1. NpAg$_2$Ba$_2$S$_5$ (C2/m, monoclinic): r²SCAN+rVV10 unsigned on-site spin magnetic moment (Np, w/ SOC) 2.80 Bohr magnetons, net spin moment with SOC 2.87 μB per formula unit
2. PuK$_5$O$_6$ (C2/m, monoclinic): DFT (r2SCAN) unsigned on-site spin magnetic moment (Pu, w/ SOC) 1.11 Bohr magnetons, net spin moment with SOC 0.97 μB per formula unit
3. BaNi2Sn2O7 (I4/mmm): r²SCAN+U unsigned on-site spin magnetic moment (Ni, w/ SOC) 1.68 Bohr magnetons
4. Rb3U2PuS6 (C2/m): r²SCAN+rVV10 unsigned on-site spin magnetic moment (U, w/ SOC) 2.35 Bohr magnetons, unsigned on-site spin magnetic moment (Pu, w/ SOC) 4.70 Bohr magnetons, net spin moment with SOC 10.61 μB per formula unit